With r2SCAN, we obtain for OsHo$_2$Ge$_2$ (space group C2/m) a G-modulus of 63.0 GPa, a Young's modulus E of 159 GPa, a Poisson's coefficient ν of 0.27, a density of 10.9 g/cm3, a K of 113 GPa and a universal anisotropy factor A$_U$ of 0.17.
With r2SCAN, we obtain for PtAgF$_6$ (space group P-1) a G-modulus of 12.9 GPa, a Young's modulus E of 34.5 GPa, a Poisson's coefficient ν of 0.34, a density of 6.36 g/cm3, a K of 33.4 GPa and a universal anisotropy factor A$_U$ of 3.5.